Crystal & Symmetry & Theory & Absorption cross section per unit volume of a small sphere in water from 400 to 700 nm [μm²/μm³] & Absorption cross section per unit volume of a small sphere in water from 700 to 1350 nm [μm²/μm³] \\
\hline
monoclinic MgSc₂Ta₃N₆ & C2/m, No. 12 & DFT (r2SCAN) & 32 & 4.7 \\
orthorhombic La₂MoC₂ & Pnma, No. 62 & DFT (r2SCAN) & 18 & 6.1 \\
cubic LaPt₄Sn₁₂ & Im3̄, No. 204 & DFT (r2SCAN) & 12 & 5.3 \\
tetragonal Y₄SbSe₃ & I4/mmm, No. 139 & r²SCAN+rVV10 & 21 & 23 \\
La2Ni3RuSn4 & P-4m2 & DFT (r2SCAN) & 19 & 6.2 \\
CaMgAg & Cmcm & DFT (r2SCAN) & 29 & 3.5 \\
orthorhombic CaPt₂AuO₆ & Cmmm, No. 65 & DFT (r2SCAN) & 6.7 & 4.8 \\
tetragonal ScZr₃Rh₁₂ & P4/mmm, No. 123 & DFT (r2SCAN) & 13 & 2.9 \\
hexagonal TiCo₆P₄ & P6̄m2, No. 187 & DFT (r2SCAN) & 11 & 3.6 \\
rhombohedral AgAl₆ & R3̄m, No. 166 & DFT (r2SCAN) & 3.8 & 1.0 \\
orthorhombic LaSiP & Cmcm, No. 63 & DFT (r2SCAN) & 14 & 8.2 \\
tetragonal Y₄CO₂N & I4/mmm, No. 139 & DFT (r2SCAN) & 20 & 20 \\
Cu2Au6Ga & P42/mnm & DFT (r2SCAN) & 26 & 1.6 \\
tetragonal Zr₂Ti₅Ni₂Al & P4/mbm, No. 127 & DFT (r2SCAN) & 14 & 4.2 \\
Sr2Pd2Sn & C2/c & DFT (r2SCAN) & 28 & 6.1 \\
trigonal ScAgAu₂Al₂ & P3̄m1, No. 164 & DFT (r2SCAN) & 20 & 5.2 \\